Calculated properties

r2SCAN meta-GGA predicts that Hf3Ru2Ag (space group P4/mmm) has a real part of the dielectric function at 633 nm of 1.8 and an imaginary part of the dielectric constant at a wavelength of 633 nm of 20.
r2SCAN meta-GGA gives Y3Cu4Zn4 (space group Immm) a real part of the dielectric function at 633 nm of -11 and an imaginary part of the dielectric constant at a wavelength of 633 nm of 14.
r2SCAN meta-GGA gives Sr2PtP2 (space group C2/m) a real part of the dielectric function at 633 nm of 3.5 and an imaginary part of the dielectric constant at a wavelength of 633 nm of 9.2.
r2SCAN meta-GGA gives Sr3MgIr8 (space group R3m) a real part of the dielectric function at 633 nm of -16 and an imaginary part of the dielectric constant at a wavelength of 633 nm of 33.
r2SCAN meta-GGA predicts that SrCa2Ga2Al2 (space group R-3m) has a real part of the dielectric function at 633 nm of 12 and an imaginary part of the dielectric constant at a wavelength of 633 nm of 39.
r2SCAN meta-GGA predicts that LaScIn2 (space group Fm-3m) has a real part of the dielectric function at 633 nm of -4.5 and an imaginary part of the dielectric constant at a wavelength of 633 nm of 22.
r2SCAN meta-GGA predicts that Cu5Zn (space group P-62m) has a real part of the dielectric function at 633 nm of -18 and an imaginary part of the dielectric constant at a wavelength of 633 nm of 10.
r2SCAN meta-GGA predicts that Ni2CuB (space group C2/m) has a real part of the dielectric function at 633 nm of -10 and an imaginary part of the dielectric constant at a wavelength of 633 nm of 17.
r2SCAN meta-GGA predicts that Ti2MoSn (space group P4/mmm) has a real part of the dielectric function at 633 nm of 9.3 and an imaginary part of the dielectric constant at a wavelength of 633 nm of 33.
r2SCAN meta-GGA predicts that LaRhPdSn2 (space group P21/m) has a real part of the dielectric function at 633 nm of -1.8 and an imaginary part of the dielectric constant at a wavelength of 633 nm of 9.9.
r2SCAN meta-GGA gives Sc3GaO (space group Pm-3m) a real part of the dielectric function at 633 nm of -0.59 and an imaginary part of the dielectric constant at a wavelength of 633 nm of 19.
r2SCAN meta-GGA gives Ti5Ru4Ag (space group P4/mmm) a real part of the dielectric function at 633 nm of 16 and an imaginary part of the dielectric constant at a wavelength of 633 nm of 29.
r2SCAN meta-GGA gives BaAu2ZnSn (space group I-4m2) a real part of the dielectric function at 633 nm of -9.6 and an imaginary part of the dielectric constant at a wavelength of 633 nm of 18.
r2SCAN meta-GGA gives La2C2Se (space group C2/c) a real part of the dielectric function at 633 nm of -2.4 and an imaginary part of the dielectric constant at a wavelength of 633 nm of 8.7.
r2SCAN meta-GGA predicts that YMgSi2 (space group I41/amd) has a real part of the dielectric function at 633 nm of 2.5 and an imaginary part of the dielectric constant at a wavelength of 633 nm of 21.
r2SCAN meta-GGA gives Ba3Zn2Ge2 (space group C2/m) a real part of the dielectric function at 633 nm of 4.9 and an imaginary part of the dielectric constant at a wavelength of 633 nm of 13.
r2SCAN meta-GGA gives Ag2AuGe (space group F-43m) a real part of the dielectric function at 633 nm of -8.8 and an imaginary part of the dielectric constant at a wavelength of 633 nm of 30.
r2SCAN meta-GGA predicts that MgNi5P3 (space group Cmcm) has a real part of the dielectric function at 633 nm of -2.6 and an imaginary part of the dielectric constant at a wavelength of 633 nm of 19.
r2SCAN meta-GGA gives Sr3Ag2Zn2 (space group C2/m) a real part of the dielectric function at 633 nm of -10 and an imaginary part of the dielectric constant at a wavelength of 633 nm of 10.
r2SCAN meta-GGA predicts that ThCu2Ge2 (space group I4/mmm) has a real part of the dielectric function at 633 nm of 6.8 and an imaginary part of the dielectric constant at a wavelength of 633 nm of 20.
r2SCAN meta-GGA gives ScRhGaAl4 (space group P4/mmm) a real part of the dielectric function at 633 nm of 4.4 and an imaginary part of the dielectric constant at a wavelength of 633 nm of 21.
r2SCAN meta-GGA gives ScNi2B4 (space group Immm) a real part of the dielectric function at 633 nm of 0.00 and an imaginary part of the dielectric constant at a wavelength of 633 nm of 19.
r2SCAN meta-GGA gives ScMgGa4 (space group Immm) a real part of the dielectric function at 633 nm of -4.1 and an imaginary part of the dielectric constant at a wavelength of 633 nm of 35.
r2SCAN meta-GGA gives ZrFeAs (space group I4/mmm) a real part of the dielectric function at 633 nm of 3.9 and an imaginary part of the dielectric constant at a wavelength of 633 nm of 22.